Calculated properties

crystal & symmetry & case & method & remark & result \\
\hline
Zr₂Rh & I4/mcm & - & r²SCAN & - & mean net atomic charge of Zr from Bader analysis 0.99 e; mean net atomic charge of Rh from Bader analysis -1.98 e \\
HfTa₅Mn₄ & P4/mmm & - & r²SCAN & - & Hf 5d orbital occupancy per atom 3.2; barycentre of the filled part of the Hf 5d band referenced to the Fermi energy -1.74 eV; Ta 5d orbital occupancy per atom 4.0; barycentre of the filled part of the Ta 5d band referenced to the Fermi energy -2.61 eV; Mn 3d orbital occupancy per atom 6.0; barycentre of the filled part of the Mn 3d band referenced to the Fermi energy -1.90 eV \\
Pt₂FeAl & P4/mmm & - & r²SCAN & - & relative change in magnetic moment per unit volumetric strain, (dM/M)/(dV/V) 0.27; K 209 GPa \\
tetragonal NbIr (100) grown on orthorhombic Bi₂Al₄O₉ (010) & - & - & r²SCAN+rVV10 & - & closest atomic contact across the interface 2.03 Å; interface dipole barrier 0.80 eV \\
SrMg₃SiN₄ & I4₁/a & carbon substituting for nitrogen, site (0.05, 0.08, 0.2), multiplicity 16, Wyckoff letter f & r²SCAN with HSE06 band edges & - & (+/0) CTL above the VBM 0.98 eV; donor ionization energy (+/0) 2.79 eV; acceptor ionization energy (0/-) 1.61 eV; (0/-) CTL below the CBM 2.15 eV \\
KS2F9 & P-1 & - & r²SCAN+rVV10 & - & in-plane effective electron mass m*_e,∥ 23 m_0; conduction-band density-of-states effective mass 24 m_0; effective density of states for electrons at room temperature 2.9e+21 cm^-3; energy separation between the two lowest conduction bands 0.00 eV; effective hole mass 12 m_0; effective hole mass in the layer plane 10 m_0 \\
Rb₅AgO₂Te & P4/mmm & - & WC & doubtful: it includes the strain energy of another functional's geometry & ΔH_f -0.98 eV/atom \\
AuAl₂/β-Ga₂O₃ (001) & - & - & r²SCAN with HSE06 band edges & this method failed its lab check & electron injection barrier 0.03 eV; hole injection barrier 4.16 eV \\
FePtNi2 & P4/mmm & - & HSE06 & - & ΔH_f -0.42 eV/atom \\
Sc₃NiRh₂Ga₃ & P-62m & - & r²SCAN & - & zz component of the Sc electric-field-gradient tensor in its principal axis system 1.67 ×10²¹ V/m²; asymmetry parameter of the electric field gradient at Sc 0.37; modulus of the scandium nuclear quadrupole coupling e²Qq/h 8.91 MHz; highest-frequency Sc NQR line 1.88 MHz; zz component of the Ni electric-field-gradient tensor in its principal axis system 3.85 ×10²¹ V/m²; asymmetry parameter of the electric field gradient at Ni 0.00 \\
K₂Tl₃OsO₆ & C2/m & - & r²SCAN & - & total magnetic moment per atom 0.08 μ_B/atom \\
SiI₄ & I-42m & - & HSE06 & - & calculated bandgap 3.53 eV \\
AlPdAu₆ & I4/mmm & constrained to the MgPdAu₆ lattice & r²SCAN & - & lowest q = 0 optical phonon frequency ν_opt (minus sign if imaginary) 41.02 cm⁻¹ \\
Li₂MgCr₃(SO₄)₆ & P1 & - & r²SCAN+U & - & E_above_hull 41 meV per atom; calculated density 2.85 g cm⁻³ \\
V₃Co₃Pt₂ & Pmmm & - & r²SCAN & - & magnetization 0.26 T; electron spin polarisation at ε_F -34 % \\
Cc Ga2S3(010) on R-3m CuInO2(11-20) & - & - & r²SCAN+rVV10 & - & closest atomic contact across the interface 1.90 Å \\
Mg₃Rh₃CuZn₂ & P-62m & - & r²SCAN & - & ΔH_f -0.34 eV/atom \\
Cs₂PtF₆ & P-3m1 & evaluated at temperature T = 300 K & r²SCAN & - & cubic-to-harmonic force ratio in percent at classical thermal displacements 19; Γ_4ph as a percentage of Γ_total for heat-carrying phonons 22; coherence contribution to lattice thermal conductivity in percent 17 \\
Sr₃Mg₄Ge₄ & Immm & - & r²SCAN & - & K_0 48 GPa \\
NbWS₄ & Pm & - & r²SCAN+rVV10 & - & elastic shear modulus 38 GPa; Young's modulus E 93 GPa \\
C₇H₁₂O₄ & P-1 & - & r²SCAN+rVV10 & - & E_above_hull 111 meV per atom; crystal binding energy relative to isolated atoms 4.56 eV/atom; calculated density 1.46 g cm⁻³ \\
PtO(110) surface & P4₂/mmc & outermost layer half a plane of O, subsurface Pt & r²SCAN & - & vertical relaxation of surface oxygen (negative towards the centre of the slab) -0.40 Å \\
NbO₂ & P2₁/c & p-type conduction & r²SCAN + SOC & The undoped crystal's own electrons and holes change the coefficient by 10 μV/K or more up to 10¹⁸ per cm³ at 300 K, up to 10²⁰ at 600 K and up to 10²¹ at 900 K, and the second set's often at heavier doping and lower temperature too. Those values, of which some even have their sign reversed, hang on the gap, and on giving electrons and holes the same relaxation time. r2SCAN usually makes a gap too narrow. HSE06 gives these bands a gap of 0.99 eV & thermoelectric power (TEP) at 600 K with doping of 1e+18 per cubic centimetre -205 μV K⁻¹; thermoelectric power (TEP) at 600 K with doping of 1e+19 per cubic centimetre -161 μV K⁻¹; thermoelectric power (TEP) at 600 K with doping of 1e+20 per cubic centimetre 216 μV K⁻¹; thermoelectric power (TEP) at 600 K with doping of 1e+21 per cubic centimetre 214 μV K⁻¹ \\
Nd₂Mo₂O₇ & I4₁/a & - & r²SCAN+U & - & percent a-axis strain at 1% volumetric strain 0.33; percentage change in lattice constant c for a volume change of 1% 0.34 \\